Computed values

At the r2SCAN meta-GGA level, the Y-Ni-Rh-In compound Y<sub>3</sub>NiRh<sub>2</sub>In<sub>3</sub> (P-62m) shows a product of resistivity and electron mean free path along the least favourable axis of 27.9 ×10⁻¹⁶ Ω m².
According to r2SCAN meta-GGA, Ca4Pd2Pt (R-3m) has a product of resistivity and electron mean free path along the least favourable axis of 22.2 ×10⁻¹⁶ Ω m².
At the r2SCAN meta-GGA level, Cr2C (Pnnm) shows a product of resistivity and electron mean free path along the least favourable axis of 132 ×10⁻¹⁶ Ω m².
According to r2SCAN meta-GGA, the Zr-Cu-In compound Zr<sub>2</sub>Cu<sub>2</sub>In (P4<sub>2</sub>/mnm) has a product of resistivity and electron mean free path along the least favourable axis of 42.0 ×10⁻¹⁶ Ω m² and a degree of transport spin polarisation of -12 %.
At the r2SCAN meta-GGA level, potassium lead osmium oxide (KPb<sub>2</sub>OsO<sub>6</sub>) (P2<sub>1</sub>/c) shows a product of resistivity and electron mean free path along the least favourable axis of 106 ×10⁻¹⁶ Ω m² and a degree of transport spin polarisation of 100 %.
According to r2SCAN meta-GGA, the La-Ru-Sn compound LaRuSn<sub>3</sub> (I4mm) has a product of resistivity and electron mean free path along the least favourable axis of 29.4 ×10⁻¹⁶ Ω m².
According to r2SCAN+rVV10, PrAuBi2 (P4/nmm) has a product of resistivity and electron mean free path along the least favourable axis of 32.8 ×10⁻¹⁶ Ω m².
At the r2SCAN meta-GGA level, Sr2Au4Ge3Si (P-4m2) shows a product of resistivity and electron mean free path along the least favourable axis of 23.3 ×10⁻¹⁶ Ω m².
At the r2SCAN meta-GGA level, manganese nickel phosphide (Mn<sub>3</sub>NiP<sub>2</sub>) (Pmc2<sub>1</sub>) shows a product of resistivity and electron mean free path along the least favourable axis of 199 ×10⁻¹⁶ Ω m² and a degree of transport spin polarisation of 69 %.
At the r2SCAN meta-GGA level, La6ScGe2S14 (P3) shows a product of resistivity and electron mean free path along the least favourable axis of 726 ×10⁻¹⁶ Ω m².
At the r2SCAN meta-GGA level, Ga5Al6 (C2/m) shows a product of resistivity and electron mean free path along the least favourable axis of 9.07 ×10⁻¹⁶ Ω m².
According to r2SCAN meta-GGA, BaTa12S16 (Cm) has a product of resistivity and electron mean free path along the least favourable axis of 795 ×10⁻¹⁶ Ω m².